## V3CrO6 (space group R3)
r²SCAN+U results
unit-cell volume (hexagonal axes, Z = 3): 301.8 Å³

## NaCaMgInBr6 (space group R3)
PBEsol results
cell volume (hexagonal axes, 30 atoms): 901.5 Å³

## Pt3IrSi4 (space group Cm)
PBEsol results
cell volume V: 468.7 Å³
number of atoms in the cell: 32

## Zn9Ir2Ca (space group I4_1/amd)
r²SCAN results
conventional cell volume (48 atoms): 754.1 Å³
volume per atom: 15.71 Å³

## InMg2KSe2S2 (space group Fmm2)
r²SCAN results
conventional cell volume: 875.3 Å³
number of atoms in the cell: 32

## CdI2-type MgI2 (space group P-3m1)
optB86b-vdW results
cell volume (Z = 1): 102.6 Å³

## Mg3NF3 (space group Pm-3m)
r²SCAN results
cell volume V (Z = 1): 73.85 Å³
volume per atom: 10.55 Å³

## BiMg2S (space group R-3m)
r²SCAN results
cell volume V (hexagonal axes): 266.4 Å³
number of formula units Z: 3
volume per atom: 22.20 Å³